Formula	Space group	Case	Functional	Remark	Result
K2AuI	P2_1/m	-	HSE06	-	calculated bandgap energy 1.46 eV
Pbam Ru5Si3(110) on P4/mbm V3B2(201)	-	-	r2SCAN+rVV10	-	work of separation 5.66 J/m²; d_min (film–substrate) 2.07 Å; contact potential Vc 0.0829 eV
PaNCl	Pmmn	-	r2SCAN+rVV10	-	atomic volume 22.6 Å^3/atom
RbCmO2	R-3m	-	r²SCAN	-	average QTAIM charge of Rb 0.80 e; mean net atomic charge of curium from Bader analysis 2.01 e; average QTAIM charge of O -1.41 e
Ba2Cu2O5	Pna21	holes	r2SCAN + SOC	The undoped crystal's own electrons and holes change the coefficient by 10 μV/K or more up to 10¹⁹ per cm³ at 900 K, and the second set's often at heavier doping and lower temperature too. Those values, of which some even have their sign reversed, hang on the gap, and on giving electrons and holes the same relaxation time. r2SCAN usually makes a gap too narrow; The holes are so heavy that they may hop rather than move in bands, which the calculation assumes	absolute Seebeck coefficient S(T = 600 K) at doping level N = 1e+18 cm⁻³ 850 uV/K; absolute Seebeck coefficient S(T = 600 K) at doping level N = 1e+19 cm⁻³ 652 uV/K; absolute Seebeck coefficient S(T = 600 K) at doping level N = 1e+20 cm⁻³ 453 uV/K; absolute Seebeck coefficient S(T = 600 K) at doping level N = 1e+21 cm⁻³ 255 uV/K
Ba2Ti11O24	P1	-	r²SCAN	-	total (electronic + ionic) dielectric constant 48.5
iodic acid (HIO3)	P2_12_12_1	conduction-band electrons	HSE06 + SOC	-	absolute Seebeck coefficient S(T = 900 K) at doping level N = 1e+18 cm⁻³ -684 uV/K; absolute Seebeck coefficient S(T = 900 K) at doping level N = 1e+19 cm⁻³ -486 uV/K; absolute Seebeck coefficient S(T = 900 K) at doping level N = 1e+20 cm⁻³ -291 uV/K; absolute Seebeck coefficient S(T = 900 K) at doping level N = 1e+21 cm⁻³ -123 uV/K
SbSiTe3	R-3	-	HSE06 + SOC	-	undoped conductivity σ divided by scattering time τ at 600 K 0.0054 ×10¹⁸ per Ω m s; undoped conductivity σ divided by scattering time τ at 900 K 0.088 ×10¹⁸ per Ω m s